We ran DFT-r2SCAN on β-MoGe<sub>2</sub> in I4/mmm and found that its r2SCAN square-wire resistivity ρ (w = 8 nm, T = 300 K, any SOC correction included) is 38.8 uOhm cm, its electron transport relaxation time τ<sub>tr</sub> at 300 K (Drude model, r2SCAN, incl. any SOC correction) is 38.6 fs, its phonon contribution to the electrical resistivity at 77 K (Ziman formula) is 2.87 uOhm cm, its r2SCAN plasma energy including any spin-orbit correction is 2.16 eV, its phonon-limited TCR at 300 K (r2SCAN, including any SOC correction) is 0.384 % per K and its resistivity along the most resistive direction divided by that along the least resistive (r²SCAN, any spin-orbit correction included) is 1.66.